Calculated properties

[PBE] BTaO4 (No. 141): unit cell volume = 217.9 Å³, number of formula units Z = 4
[PET-OMAD-S (machine-learned potential)] BaSrCd2Zn2 (No. 164): cell volume V = 165.0 Å³, number of formula units Z = 1, volume per atom = 27.50 Å³
[r2SCAN] rock-salt SnS (Fm-3m): unit cell volume = 196.2 Å³, number of formula units Z = 4
[r2SCAN] Hg2WO4 (C2/c): cell volume V = 458.9 Å³, number of atoms in the cell = 28, volume per atom = 16.39 Å³
[HSE03] WMoCr2C2 (No. 6): unit cell volume = 65.48 Å³, number of formula units Z = 1
[PET-OMAD-S (machine-learned potential)] AgInAu (Ima2): volume of the conventional unit cell (12 atoms) = 228.4 Å³
[PBE+U] La4CuNiO8 (No. 65) (remark: doubtful): unit cell volume = 407.5 Å³, number of atoms in the cell = 28
[PET-MAD-S 1.6 (machine-learned potential)] GeF2 (P212121): volume of the unit cell = 200.8 Å³, number of atoms in the cell = 12
[rigid-ion Morse (force field)] CaSnO3 (No. 161): unit cell volume (hexagonal axes, 30 atoms) = 377.5 Å³
[r²SCAN+rVV10] Bi7HfSb24S48 (No. 8): conventional cell volume = 3954 Å³, number of atoms in the cell = 160
[HSE06] 4H-AlN (P63mc): conventional cell volume = 83.12 Å³, number of atoms in the cell = 8
[CHGNet 0.3.0 (machine-learned potential)] HfZr2O (No. 5): cell volume V (Z = 4) = 287.0 Å³
[MACE-MPA-0 (machine-learned potential)] Ni2CuTe4 (No. 227): unit cell volume = 1280 Å³, number of formula units Z = 8
[PET-OMAD-S (machine-learned potential)] PbGeSi2O8 (No. 71): unit-cell volume (24 atoms) = 233.7 Å³
[MACE-MPA-0 (machine-learned potential)] Ga2InBN4 (Cm): conventional cell volume = 176.7 Å³, number of formula units Z = 2
[HSE12s] CaAuZn2Pb (No. 107): conventional cell volume (10 atoms) = 228.5 Å³, volume per atom = 22.85 Å³
[revPBE] La2CuO4 (Fmmm): cell volume V = 418.2 Å³, number of atoms in the cell = 28
[PBEsol+U] ordered Mg0.4Zn0.6S (No. 44): cell volume V (20 atoms) = 398.7 Å³
[r²SCAN+U] CoVO3 (No. 2): unit cell volume = 100.6 Å³, number of atoms in the cell = 10, volume per atom = 10.06 Å³
[r²SCAN+U] brownmillerite-type Ca2MnAlO5: cell volume V = 430.6 Å³, number of formula units Z = 4
[r2SCAN] Ta2Re4W (No. 12): cell volume V = 220.3 Å³, number of formula units Z = 2, volume per atom = 15.73 Å³
[PBEsol] BaNiCu (No. 187): unit-cell volume (3 atoms) = 66.13 Å³
[r2SCAN] CuIn2AsS2 (No. 119): unit cell volume (12 atoms) = 282.6 Å³, volume per atom = 23.55 Å³
[HSE06] Al2SnTe (No. 122): conventional cell volume = 484.1 Å³, number of atoms in the cell = 16, volume per atom = 30.26 Å³